{"compound": "Rb2TaBr5Cl", "space_group": "I4mm", "method": "r²SCAN+rVV10", "formation energy [eV/atom]": -1.6}
{"compound": "BiLaO6Zr", "space_group": "P312, no. 149", "method": "SCAN", "formation energy [eV/atom]": -2.7}
{"compound": "Ag3W", "space_group": "Pm-3m, no. 221", "method": "SevenNet-0 (machine-learned potential)", "formation energy [eV/atom]": 0.7}
{"compound": "MoV6", "space_group": "R-3, no. 148", "method": "DFT-r2SCAN", "formation energy [eV/atom]": 0.0}